Simulation summary

With DFT-r2SCAN, we obtain for amorphous Lu0.7Si0.3O1.65 on InGaAs2 (remark: a learned potential made the glass; this method failed its lab check) an insulator density of 7.201 g/cm³ and an insulator's optical permittivity of 3.179. With DFT-r2SCAN, we obtain for Be0.8Ti0.2O1.2/1L-MoS2 (remark: a learned potential made the glass; this method failed its lab check) an insulator density of 2.652 g/cm³ and an insulator's optical permittivity of 3.164.